triclinic Ba3Al4O9 [P-1] by DFT-r2SCAN => volume of the conventional unit cell (32 atoms) 508.5 Å³, volume per atom 15.89 Å³